Computed values

ilmenite CdSnO3 in R-3 by GGA-PBEsol -> unit-cell volume (hexagonal axes) 391.8 Å³, number of atoms in the cell 30, volume per atom 13.06 Å³
AlGaNAs in No. 115 by GGA-PBEsol -> unit-cell volume 127.8 Å³, number of atoms in the cell 8
Ti8Ge4AlSnPb2 in No. 12 by HSE12 (remark: doubtful: it relaxed to a cell whose proportions differ from the given one's by over 8%) -> unit-cell volume 608.3 Å³, number of formula units Z 2, volume per atom 19.01 Å³
CoIr2Nb in No. 40 by GGA-PBEsol -> unit-cell volume 220.2 Å³, number of atoms in the cell 16
Mg6SSe2Te3 in No. 6 by GGA-PBEsol -> unit-cell volume 345.4 Å³, number of formula units Z 1
SnSc2Mg in No. 123 by PET-OMat-S (machine-learned potential) -> unit-cell volume (4 atoms) 89.40 Å³
Cs3As in P63cm by r2SCAN-L -> unit-cell volume (Z = 6) 1140 Å³
In3Pd2CuY3 in No. 174 by r²SCAN -> unit-cell volume (Z = 1) 193.7 Å³
AmFrS2 in No. 166 by r2SCAN+rVV10 -> unit-cell volume (hexagonal axes, 12 atoms) 370.3 Å³, volume per atom 30.86 Å³
Co2Fe3MnSi2 in No. 160 by r²SCAN -> unit-cell volume (hexagonal axes, Z = 3) 257.8 Å³
In3Al2Sb5 in R3m by r²SCAN -> unit-cell volume (hexagonal axes, 30 atoms) 985.6 Å³
BaAl2ZrO6 in R32 by GGA-PBEsol -> unit-cell volume (hexagonal axes, 30 atoms) 325.3 Å³, volume per atom 10.84 Å³